[r²SCAN+D4] Bi3SI7 in P3m1: density = 5.71 g/cm³, energy above competing phases = 14 meV/atom
[optB88-vdW] L12 MgAg3: lowest optical phonon at the zone centre (negative if imaginary) = 98.70 cm⁻¹